Simulation summary

[r²SCAN+rVV10] Nd₄O₅Se (P3̄m1, No. 164): cell volume = 172.4 Å³, number of atoms in the cell = 10